{"compound": "Mo2CrN3", "space_group": "No. 36", "method": "r²SCAN", "unit-cell volume (Z = 4) [Å³]": 225.3}
{"compound": "CuGaSSe", "space_group": "No. 9", "method": "PET-OMat-S (machine-learned potential)", "unit-cell volume (Z = 4) [Å³]": 332.4, "volume per atom [Å³]": 20.78}
{"compound": "TiNbWCu", "space_group": "Pmmm", "method": "r²SCAN", "unit-cell volume [Å³]": 62.16, "number of atoms in the cell": 4}
{"compound": "Ni3Sb", "space_group": "No. 139", "method": "r²SCAN", "unit-cell volume [Å³]": 100.5, "number of atoms in the cell": 8, "volume per atom [Å³]": 12.56}
{"compound": "K3SbO3", "space_group": "No. 217", "method": "SevenNet-l3i5 (machine-learned potential)", "unit-cell volume (56 atoms) [Å³]": 1262}
{"compound": "LiCu3H4", "space_group": "No. 31", "method": "HSE", "unit-cell volume [Å³]": 132.5, "number of atoms in the cell": 16, "volume per atom [Å³]": 8.280}
{"compound": "rhombohedral Bi2Se3", "space_group": "R-3m", "method": "GFN1-xTB (tight binding)", "unit-cell volume (hexagonal axes, 15 atoms) [Å³]": 385.3}
{"compound": "HfZrC2", "space_group": "No. 166", "method": "r²SCAN", "unit-cell volume (hexagonal axes, 12 atoms) [Å³]": 153.1}